Crystal & Space group & Case & Method & Remark & Result \\
\hline
monoclinic Sb$_{2}$F$_{7}$ & P2$_{1}$/m & - & r2SCAN+rVV10 shifted to the HSE06 gap & - & refractive index extrapolated to infinite wavelength 1.64; clamped-ion dielectric permittivity ε(∞) 2.70; refractive index n (λ = 589 nm) 1.67; long-wavelength Δn 0.072; Δn at 589 nm 0.080; V$_{d}$ 38 \\
orthorhombic YBO$_{2}$Se & Cmc2$_{1}$ & +2.4% uniaxial deformation along [010], cell otherwise fixed & HSE06 hybrid DFT & - & mean NN distance 1.830 Å; minimum distance from O to its nearest neighbors 1.323 Å; maximum first-shell O–neighbour separation r$_{max}$ 1.389 Å \\
tetragonal Sc$_{2}$BC$_{2}$ & I4/mmm & - & r2SCAN meta-GGA & - & bulk modulus 148 GPa \\
cubic Fe$_{3}$Ge & Pm-3m & - & r2SCAN+DMFT at 600 K with a fixed double counting & - & magnetic-ion share of the DMFT DOS at the gap edge where that share is smaller (0 if gapless or if a wide band sets the gap) 0.00 % \\
C8H8N4O2 & P-1 & - & r2SCAN+rVV10 & - & convex hull distance ΔE$_{hull}$ 235 meV/atom; cohesive energy 4.97 eV/atom; volumetric mass density 1.67 g cm⁻³ \\
monoclinic Li$_{4}$AlCrO$_{6}$ & C2 & - & r2SCAN+U & - & convex hull distance ΔE$_{hull}$ 68 meV/atom; volumetric mass density 3.45 g cm⁻³ \\
orthorhombic CaAlO(BO$_{3}$) & Ccc2 & point defect Si$_\text{B}$ & r2SCAN with HSE06 band edges & further charges may be stable & (+1/−1) level relative to the valence band maximum 4.98 eV; (+1/−1) level's depth below the conduction band minimum 1.61 eV \\
LaPd3Ge & Cmcm & - & r2SCAN meta-GGA & - & La 5d PDOS at E$_{F}$ (states/eV/La atom) 0.71; La 4f PDOS at E$_{F}$ (states/eV/La atom) 0.083; Pd 4d PDOS at E$_{F}$ (states/eV/Pd atom) 0.26; Ge 4s PDOS at E$_{F}$ (states/eV/Ge atom) 0.065; Ge 4p PDOS at E$_{F}$ (states/eV/Ge atom) 0.64 \\
tetragonal ZrGa$_{3}$ (112) & I4/mmm & - & r2SCAN meta-GGA & - & γ$_{surf}$ 1.32 J/m^2 \\
orthorhombic Mg$_{3}$Cu$_{2}$Ga$_{9}$ & Immm & - & r2SCAN meta-GGA & - & shortest Ga–Ga distance 2.52 Å; first-neighbor distance r(Cu–Ga) 2.56 Å; first-neighbor distance r(Mg–Cu) 2.91 Å; first-neighbor distance r(Mg–Ga) 2.97 Å \\
UP2Se6 & P42/m & - & r2SCAN+rVV10 & - & E$_{f}$ -0.60 eV/atom \\
Pb6SnSe7 & I4/mmm & - & HSE06 hybrid DFT & - & computed band gap E$_{g}$ 0.47 eV \\
rhombohedral Pb$_{8}$Zn(BO$_{3}$)$_{6}$ & R-3 & - & r2SCAN meta-GGA & - & V$_{zz}$ at the Zn nucleus -1.40 ×10²¹ V/m²; zinc electric field gradient (EFG) asymmetry parameter 0.00; magnitude of C$_{Q}$(Zn) 4.14 MHz; highest Zn NQR frequency 1.24 MHz; V$_{zz}$ at the B nucleus 2.63 ×10²¹ V/m²; boron electric field gradient (EFG) asymmetry parameter 0.00 \\
hexagonal BaPdO$_{3}$ & P6$_{3}$cm & - & r2SCAN meta-GGA & - & r.m.s. amplitude of thermal vibration of Ba along the c-axis at T = 298 K 0.106 Å; rms thermal displacement of Ba atoms normal to the c axis at 298 K 0.091 Å; r.m.s. amplitude of thermal vibration of Pd along the c-axis at T = 298 K 0.060 Å; rms thermal displacement of Pd atoms normal to the c axis at 298 K 0.077 Å; r.m.s. amplitude of thermal vibration of O along the c-axis at T = 298 K 0.084 Å; rms thermal displacement of O atoms normal to the c axis at 298 K 0.096 Å \\
MnPt15 & Pm-3m & - & r2SCAN meta-GGA & - & E$_{f}$ -0.01 eV/atom \\
monoclinic Sr$_{2}$CdIrO$_{6}$ & C2/m & - & r2SCAN meta-GGA & - & mean atomic volume 13.6 A^3/atom \\